First-principles data

wadeite (ZrK$_{2}$Si$_{3}$O$_{9}$), free carriers (electrons) by r2SCAN + SOC → maximum S²σ/τ at 600 K 21 ×10¹⁰ W/(m K² s), maximum S²σ/τ at 900 K 25 ×10¹⁰ W/(m K² s)
Ru2CrSn in Fm-3m, (100) surface, ending in CrSn over 2 Ru and, on the other side, ending in 2 Ru over CrSn by r²SCAN → mean surface excess energy per unit area 2.66 J m-2, mean direction-averaged surface stress (tensile positive) 1.9 N/m
BAs(111)B [F$\bar{4}$3m] grown on Pr$_{2}$O$_{3}$(0001) [P$\bar{3}$m1] by r2SCAN+rVV10 with HSE06 band edges (remark: 4f levels left out) → VBO (BAs − Pr$_{2}$O$_{3}$) 2.91 eV, CBO (BAs − Pr$_{2}$O$_{3}$) -0.530 eV
Ba$_{3}$Te$_{2}$S in Immm, orthorhombic by r2SCAN + SOC → spin splitting of the valence band 0.00 meV, valence-band linear Rashba/Dresselhaus spin-splitting coefficient 0.00 eV Å, spin splitting of the conduction band 0.00 meV, spin-splitting strength α in the conduction band 0.00 eV Å
WMo2VSe8 in P3m1, Ta substituting for Mo (site 2 of 2), 1 in 6 by r²SCAN → density of electronic states g(E) within roughly 0.4 eV on either side of the Fermi level 0.199 states/eV per atom, spin polarisation near the Fermi level -3.80 %, net magnetic moment of the simulation cell (spin only) 2.964 μB, largest atomic spin magnetic moment 1.103 μB
Cd$_{4}$Hg$_{2}$SeTe$_{5}$ in P3m1, trigonal by PBEsol → second-order elastic constant C$_{44}$ 11.24 GPa, ν$_{H}$ 0.358, longitudinal wave velocity of the polycrystalline aggregate 3.033 km/s, transverse sound velocity v$_{t}$ of the polycrystalline aggregate 1.427 km/s, Debye temperature from elastic constants 148.6 K
AlSr$_{3}$N$_{3}$ in P6$_{3}$/m, hexagonal by r²SCAN → mean atomic volume 19.2 Å³/atom
KAg2Zn2Cl7 in R32 by r2SCAN+rVV10 → average K Bader charge 0.87 e, average Ag Bader charge 0.59 e, average Zn Bader charge 1.20 e, average Cl Bader charge -0.63 e